{"compound": "PtBaO2", "space_group": "Cmcm, #63", "system": "conduction-band electrons", "method": "HSE06 with spin–orbit coupling", "Seebeck coefficient S at T = 600 K and doping concentration 1e+18 cm⁻³ [uV/K]": -528, "Seebeck coefficient S at T = 600 K and doping concentration 1e+19 cm⁻³ [uV/K]": -331, "Seebeck coefficient S at T = 600 K and doping concentration 1e+20 cm⁻³ [uV/K]": -149, "Seebeck coefficient S at T = 600 K and doping concentration 1e+21 cm⁻³ [uV/K]": -45}
{"compound": "CuMo2SbO8", "space_group": "C2/c", "system": "electrons", "method": "HSE06 with spin–orbit coupling", "Seebeck coefficient S at T = 600 K and doping concentration 1e+18 cm⁻³ [uV/K]": -742, "Seebeck coefficient S at T = 600 K and doping concentration 1e+19 cm⁻³ [uV/K]": -543, "Seebeck coefficient S at T = 600 K and doping concentration 1e+20 cm⁻³ [uV/K]": -346, "Seebeck coefficient S at T = 600 K and doping concentration 1e+21 cm⁻³ [uV/K]": -159}